compound  symmetry  method  volume [Å³ per atom]
hexagonal C3 Pb1 Ti4  P63/mmc  DFT-r2SCAN  12.8